DFT results

## La₈RuAg₂ (space group C2/m)
r2SCAN results
density of states at the Fermi energy: 1.07 per eV per atom

## ScCo₃GeC (space group P6/mmm)
r2SCAN results
Sc 3d PDOS at EF (states/eV/Sc atom): 0.30
Co 3d PDOS at EF (states/eV/Co atom): 0.28
Ge 4s PDOS at EF (states/eV/Ge atom): 0.007
Ge 4p PDOS at EF (states/eV/Ge atom): 0.073
C 2p PDOS at EF (states/eV/C atom): 0.098

## Be3Zn2S5 (space group R3m)
PBEsol results
remark: without LO-TO splitting
highest Γ-point phonon frequency: 631 cm-1

## Ag₂MgSnS₄ (space group P-42m)
HSE06 with spin–orbit coupling results
undoped a-axis Seebeck coefficient at 900 K: -628 μV/K
intrinsic Seebeck coefficient along the c axis at 900 K: -674 μV/K

## C₃H₆N₂O₂S (space group P2₁/c)
r2SCAN+rVV10 results
nearest-neighbour bond length d(H–N): 1.01 Å
nearest-neighbour bond length d(C–H): 1.09 Å
nearest-neighbour bond length d(C–O): 1.22 Å
nearest-neighbour bond length d(C–S): 1.77 Å

## K₃LaSi₂O₇ (space group P6₃/mmc)
r2SCAN results
ab-plane hole mass: 1.8 m₀

## Y₂InGe₂ (space group P4/mbm)
r2SCAN results
4d-projected electron count per Y site in the occupied bands: 2.1
occupied Y 4d band center relative to the Fermi level: -2.59 eV
5s-projected electron count per In site in the occupied bands: 1.2
occupied In 5s band center relative to the Fermi level: -5.74 eV
5p-projected electron count per In site in the occupied bands: 2.0
occupied In 5p band center relative to the Fermi level: -3.39 eV

## film of LaMg(100) on CaTe(100)
r2SCAN+rVV10 results
minimum distance across the interface d_min: 3.20 Å
interface dipole barrier: -0.21 eV

## Ti₂AuSn (space group P4/mmm)
r2SCAN results
bulk modulus K: 128 GPa

## CsGaSe2-mC64 (space group C2/c)
r2SCAN+rVV10 results
band center ε_4p − E_VBM of occupied Se states: -1.56 eV

## Sc4Co3Ag (space group P4/mmm)
r2SCAN results
highest spin moment in any atom-centred sphere: 1.27 μ_B

## CuAlTeSe (space group Cc), Al antisite on the Cu site, in the growth that favours it most
r2SCAN with HSE06 band edges results
remark: further charges may be stable
formation energy (EF = Eg/2): 2.12 eV

## Ti₂ON (space group P4/mmm)
r2SCAN results
remark: metallic, and in good metals electrons carry most of the heat
K/G: 1.75
longitudinal acoustic velocity: 9.07 km s⁻¹
sound velocity vT (shear mode): 5.17 km s⁻¹
average elastic wave velocity vm: 5.74 km s⁻¹
T_Debye: 806 K
κ_min: 2.4 W/(m·K)

## Cs₂H₂S (space group I4/mmm)
PBEsol results
bulk modulus K: 17 GPa

## CdIn₂PbO₆ (space group R-3)
optB88-vdW results
remark: doubtful: the gap is so narrow that the bands may be crossed or inverted
computed electronic band gap: 0.11 eV

## SnSi₃O₈ (space group P2/m)
PBEsol results
V/N: 8.9 Å^3/atom

## Zr2TiPd4Sb4 (space group I-42m)
r2SCAN with spin–orbit coupling results
remark: The undoped crystal's own electrons and holes change the coefficient by 10 μV/K or more up to 10¹⁸ per cm³ at 600 K and up to 10¹⁹ at 900 K, and the second set's often at heavier doping and lower temperature too. Those values hang on the gap, and on giving electrons and holes the same relaxation time. HSE06 gives these bands a gap of 0.79 eV
electrical conductivity per relaxation time σ/τ of the undoped material at room temperature: 1.1e-05 ×10¹⁸ per Ω m s
electrical conductivity per relaxation time σ/τ of the undoped material at 600 K: 0.018 ×10¹⁸ per Ω m s
electrical conductivity per relaxation time σ/τ of the undoped material at 900 K: 0.28 ×10¹⁸ per Ω m s

## La8CoNi2 (space group Pbcm)
r2SCAN results
computed electronic band gap: 0.00 eV

## rutile VO₂ (space group P4₂/mnm), substitutional Cd on the vanadium site, 1 in 8
r2SCAN results
cell parameter a: 4.638 Å
length of lattice vector c: 2.945 Å
doped-site bond distance d_avg, averaged over the 6 nearest neighbours: 2.193 Å
change in average atomic volume: 8.431 %

## C₁₇H₁₆F₂O₂ (space group P-1)
r2SCAN+rVV10 results
electron band mass: 9.00 m₀

## C₆H₁₅BaO₁₃P₃ (space group P-1)
r2SCAN+rVV10 results
bulk modulus K: 29 GPa

## CaLa₂VO₆ (space group P2₁/c)
r2SCAN+U results
stiffness matrix element C46: 5.1 GPa

## SrCa₂Ni₉ (space group R-3m)
r2SCAN results
formation enthalpy: -0.06 eV atom⁻¹

## BaIn₂Se₄ (space group Fddd), Se antisite on the In site, site 32h at 0.09 0.3 0.25, in the growth that favours it most
r2SCAN+rVV10 with HSE06 band edges results
remark: further charges may be stable
formation energy (EF = Eg/2): 1.35 eV

## film of NiMnSb(110) on Zn₂SnO₄(010) [spinel (110)]
r2SCAN+rVV10 results
remark: this method failed a lab check: work of separation
W_sep: 2.22 J m⁻²

## ZrAu₆Ga (space group C2/m)
r2SCAN results
imaginary part of the interband dielectric function at 3 eV: 17
imaginary part of the interband dielectric function at 5 eV: 7.9

## C₂N₂Te₂ (space group P2₁2₁2₁), at 2 GPa
HSE06+D3 results
computed electronic band gap: 2.82 eV

## substitutional C on the As site at the In₀.₅Al₀.₅As/In₀.₅Ga₀.₅As(001) interface, 1.44×10¹⁴ per cm²
HSE06 results
site energy when replacing arsenic in the interior of In₀.₅Ga₀.₅As, with the main interface site taken as zero: 0.20 eV
total energy with the impurity replacing As in the first atomic layer of In₀.₅Ga₀.₅As minus that with it at the main interface site: 0.12 eV
ΔE (substituting for As in In₀.₅Al₀.₅As atomic layer 2, relative to the main interface site): 0.00 eV
site energy when replacing arsenic in the interior of In₀.₅Al₀.₅As, with the main interface site taken as zero: 0.05 eV

## Y₈As₃PS₄ (space group R-3m)
r2SCAN results
Y 4d PDOS at EF (states/eV/Y atom): 0.51
As 4s PDOS at EF (states/eV/As atom): 0.003
As 4p PDOS at EF (states/eV/As atom): 0.086
P 3p PDOS at EF (states/eV/P atom): 0.068
S 3p PDOS at EF (states/eV/S atom): 0.066

## Cs₂MnCl₅Br (space group I4mm)
r2SCAN0 results
magnetization M: 0.33 μ_B/atom

## Ce3Ni2B2N3 (space group I4/mmm)
r2SCAN results
real permittivity ε′ at 633 nm: 3.1
imaginary part of the dielectric function at 633 nm: 11

## C26H16N6 (space group P-1)
r2SCAN+rVV10 shifted to the HSE06 gap results
direct absorption edge (α = 1 μm⁻¹): 2.80 eV
computed optical absorption onset relative to Eg: 0.03 eV
direct absorption edge (α = 10 μm⁻¹): 4.16 eV
direct absorption coefficient at 589 nm: 0.00 per μm
limiting efficiency of a 0.5-micrometre-thick solar cell based on the direct absorption spectrum: 5.5 %